| Formula | Space group | Theory | Remark | Result | measured |
|---|---|---|---|---|---|
| CrOF | P21/m | r²SCAN+U | - | hull distance 93 meV per atom; crystallographic density Dx 4.00 g/cm3 | - |
| SnGe2Te2Se | Cmc21 | r²SCAN+rVV10 | - | hull distance 147 meV per atom; cohesive energy (E_coh) 3.27 eV per atom; crystallographic density Dx 4.93 g/cm3; ΔHf (incl. SOC) -0.051 eV per atom | - |
| Ca2MnO3 | P-3m1 | r²SCAN+U | - | hull distance 20 meV per atom; crystallographic density Dx 3.97 g/cm3 | - |
| Gd2FeSbO7 | Imma | r²SCAN+U | - | hull distance 0.0 meV per atom; crystallographic density Dx 7.30 g/cm3; ΔHf (incl. SOC) -2.744 eV per atom | - |
| SrPu2O8 | C2/m | DFT (r2SCAN) | - | hull distance 157 meV per atom; cohesive energy (E_coh) 5.29 eV per atom; crystallographic density Dx 6.22 g/cm3; ΔHf (incl. SOC) -2.557 eV per atom | - |
| Na2DyBiSe4 | P2/m | r²SCAN+rVV10 | 4f levels left out | hull distance 4 meV per atom; crystallographic density Dx 5.91 g/cm3; ΔHf (incl. SOC) -1.387 eV per atom | - |
| Zn3CoO4 | Pmn21 | r²SCAN+U | - | hull distance 5 meV per atom; crystallographic density Dx 5.58 g/cm3 | - |
| ZnSb4(NH3)6S7 | P-1 | r²SCAN+rVV10 | - | hull distance 0.0 meV per atom; cohesive energy (E_coh) 3.33 eV per atom; crystallographic density Dx 2.95 g/cm3; ΔHf (incl. SOC) -0.402 eV per atom | - |
| PmBr2Cl | Cmcm | r²SCAN+rVV10 | 4f levels left out | hull distance 10 meV per atom; crystallographic density Dx 4.99 g/cm3 | - |
| Mg(NH3)2Cl2 (diamminemagnesium chloride) | C2/m | r²SCAN+rVV10 | - | hull distance 0.0 meV per atom; cohesive energy (E_coh) 3.52 eV per atom; crystallographic density Dx 1.78 g/cm3 | - |
| C18H15Cl2N3O2 | P-1 | r²SCAN+rVV10 | - | hull distance 342 meV per atom; cohesive energy (E_coh) 4.98 eV per atom; crystallographic density Dx 1.50 g/cm3 | - |
| rhombohedral lanthanum nickel manganese oxide | - | r²SCAN+U | - | hull distance 0.0 meV per atom; crystallographic density Dx 6.96 g/cm3 | - |
| MgInGaS4 | I-4 | DFT (r2SCAN) | - | hull distance 28 meV per atom; cohesive energy (E_coh) 3.72 eV per atom; crystallographic density Dx 3.39 g/cm3 | - |
| Fr2NaYF6 | Fm-3m | DFT (r2SCAN) | - | hull distance 0.0 meV per atom; crystallographic density Dx 5.84 g/cm3; ΔHf (incl. SOC) -3.560 eV per atom | - |
| LiAc2MoO6 | P21/c | r²SCAN+U | - | hull distance 0.0 meV per atom; crystallographic density Dx 8.28 g/cm3; ΔHf (incl. SOC) -3.027 eV per atom | - |
| BiAuCl4 | C2/c | r²SCAN+rVV10 | - | hull distance 82 meV per atom; cohesive energy (E_coh) 2.79 eV per atom; crystallographic density Dx 5.39 g/cm3; ΔHf (incl. SOC) -0.772 eV per atom | - |
| Ca3ZnCoO6 | C2/c | r²SCAN+U | - | hull distance 3 meV per atom; crystallographic density Dx 4.53 g/cm3 | - |
| LiErO2 | P21/c | DFT (r2SCAN) | 4f levels left out | hull distance 13 meV per atom; crystallographic density Dx 6.87 g/cm3 | - |
| Cs2PbI4 | C2/m | r²SCAN+rVV10 | - | hull distance 20 meV per atom; cohesive energy (E_coh) 2.84 eV per atom; crystallographic density Dx 4.97 g/cm3; ΔHf (incl. SOC) -1.303 eV per atom | - |
| NbBO4 | I-4 | DFT (r2SCAN) | - | hull distance 161 meV per atom; cohesive energy (E_coh) 6.63 eV per atom; crystallographic density Dx 2.62 g/cm3 | NbBO4 (zircon type, I41/amd): density 5.27 g/cm³ (X-ray density) |
| TaFeRuAl | F-43m | DFT (r2SCAN) | - | hull distance 31 meV per atom; cohesive energy (E_coh) 6.16 eV per atom; crystallographic density Dx 11.09 g/cm3; ΔHf (incl. SOC) -0.533 eV per atom | - |
| BaCeAgSeS2 | Cmcm | r²SCAN+rVV10 | - | hull distance 12 meV per atom; cohesive energy (E_coh) 4.96 eV per atom; crystallographic density Dx 5.46 g/cm3 | - |
| Sr2AsN2 | C2/m | DFT (r2SCAN) | - | hull distance 84 meV per atom; cohesive energy (E_coh) 4.03 eV per atom; crystallographic density Dx 3.98 g/cm3 | - |
| RhSbO4 | I41md | DFT (r2SCAN) | - | hull distance 0.0 meV per atom; cohesive energy (E_coh) 4.53 eV per atom; crystallographic density Dx 7.15 g/cm3; ΔHf (incl. SOC) -1.300 eV per atom | - |
| SrHoInCl6 | P-31c | r²SCAN+rVV10 | 4f levels left out | hull distance 59 meV per atom; crystallographic density Dx 3.35 g/cm3 | - |
| AgTiWO6 | C2/c | DFT (r2SCAN) | - | hull distance 69 meV per atom; cohesive energy (E_coh) 5.73 eV per atom; crystallographic density Dx 6.66 g/cm3; ΔHf (incl. SOC) -2.104 eV per atom | - |
| LuMnPO | Pmc21 | DFT (r2SCAN) | - | hull distance 299 meV per atom; cohesive energy (E_coh) 5.29 eV per atom; crystallographic density Dx 6.59 g/cm3 | - |
| Rb2Pu2TiS6 | C2/m | r²SCAN+rVV10 | - | hull distance 59 meV per atom; cohesive energy (E_coh) 4.75 eV per atom; crystallographic density Dx 4.87 g/cm3; ΔHf (incl. SOC) -1.794 eV per atom | - |
| C10H8CaO11Zn | P2/c | r²SCAN+rVV10 | - | hull distance 121 meV per atom; cohesive energy (E_coh) 5.25 eV per atom; crystallographic density Dx 2.28 g/cm3 | - |
| C13H10ClNO | P-1 | r²SCAN+rVV10 | - | hull distance 224 meV per atom; cohesive energy (E_coh) 5.21 eV per atom; crystallographic density Dx 1.53 g/cm3 | - |
| C16H11BrI2Te | P-1 | r²SCAN+rVV10 | - | hull distance 197 meV per atom; cohesive energy (E_coh) 4.97 eV per atom; crystallographic density Dx 2.61 g/cm3; ΔHf (incl. SOC) 0.058 eV per atom | - |
| Sr4Ti3MoO12 | C2/m | r²SCAN+U | - | hull distance 7 meV per atom; crystallographic density Dx 5.32 g/cm3 | - |